PBEsol on HSE06 bands+SOC run on silicon carbide in Imm2, P = 8 GPa finished: 300 K electron mobility averaged over x, y and z = 1867 cm2/V·s [experiment: SiC (4H, P63mc) at ambient pressure: electron mobility = 1000 cm²/(V s) (bulk mobility)]
PBEsol on HSE06 bands+SOC run on SrNaAs in F-43m finished: 300 K electron mobility averaged over x, y and z = 284.5 cm2/V·s